Simulation summary

* tetragonal ZnIr2Mg2 [P4/mbm, tetragonal]: r2SCAN magnitude of the Zn quadrupole coupling constant 37.4 MHz, frequency of the uppermost Zn NQR line 11.2 MHz
* trigonal BiNaKFr [P-3m1, trigonal]: r²SCAN+rVV10 magnitude of the Bi quadrupole coupling constant 2.38 MHz, frequency of the uppermost Bi NQR line 0.397 MHz
* triclinic C16H20N2OS [P-1, triclinic]: r²SCAN+rVV10 magnitude of the S quadrupole coupling constant 35.0 MHz, frequency of the uppermost S NQR line 19.8 MHz
* SrZnAsI [R-3m]: r²SCAN+rVV10 magnitude of the Zn quadrupole coupling constant 2.12 MHz, frequency of the uppermost Zn NQR line 0.635 MHz, Vzz(As) -5.50 ×10²¹ V/m², EFG asymmetry (As) 0.00, magnitude of the As quadrupole coupling constant 41.4 MHz, frequency of the uppermost As NQR line 20.7 MHz
* LaBO3 [Pnma]: r2SCAN magnitude of the B quadrupole coupling constant 2.65 MHz, frequency of the uppermost B NQR line 1.33 MHz
* monoclinic ZnH2Se2O8 [P21/c, monoclinic]: r2SCAN magnitude of the H quadrupole coupling constant 0.194 MHz, frequency of the uppermost H NQR line 0.155 MHz, Vzz(Se) 7.29 ×10²¹ V/m², EFG asymmetry (Se) 0.33
* CaCl2 [Pbcn]: r²SCAN+rVV10 magnitude of the Cl quadrupole coupling constant 8.52 MHz, frequency of the uppermost Cl NQR line 4.44 MHz
* Mg2Fe3Ge4 [Fmmm]: r2SCAN magnitude of the Ge quadrupole coupling constant 49.9 MHz, frequency of the uppermost Ge NQR line 8.29 MHz